Computed values

| Compound | Space group | Case | Method | Result |
|---|---|---|---|---|
| hexagonal Ti6GaSi | P-6m2, no. 187 | - | r²SCAN | volume 16 Å³/atom |
| monoclinic TaNb6Mo3 | P21/m, no. 11 | - | r²SCAN | nearest neighbours (Nb–Mo) 2.76 Å; nearest neighbours (Nb–Nb) 2.82 Å; nearest neighbours (Ta–Nb) 2.84 Å |
| rhombohedral Ni3Pd3S8 | R-3m, no. 166 | - | r²SCAN | mean Bader charge (Ni) 0.73 e; mean Bader charge (Pd) 0.40 e; mean Bader charge (S) -0.42 e |
| triclinic Ta5Nb4Au2 | P-1, no. 2 | - | r²SCAN | mean Bader basin volume (Ta) 17.3 Å³; mean Bader basin volume (Nb) 16.5 Å³; mean Bader basin volume (Au) 21.6 Å³ |
| TlZnPO4 | P21 | - | r²SCAN | mean Bader basin volume (Tl) 29.7 Å³; mean Bader basin volume (Zn) 10.7 Å³; mean Bader basin volume (P) 2.8 Å³; mean Bader basin volume (O) 15.5 Å³ |
| orthorhombic Cs3HoSb2 | Ibam, no. 72 | - | r2SCAN+rVV10 shifted to the HSE06 gap | refractive index at long wavelengths 2.44; electronic permittivity 5.97; refractive index at 589 nm 3.11; birefringence at long wavelengths 0.095; birefringence at 589 nm 0.134; onset of direct absorption at 1 per μm 1.78 eV |
| orthorhombic WNiB2 | Pnma, no. 62 | - | r²SCAN | computed band gap 0.0 eV |
| Au2O3 | Fdd2 | F on O's site, site 8a at 0 0 0.06 | r2SCAN with HSE06 band edges | transition level above valence band (+1/0) 1.52 eV; transition level below conduction band (+1/0) 0.99 eV; transition level above valence band (0/-1) 2.06 eV; transition level below conduction band (0/-1) 0.46 eV |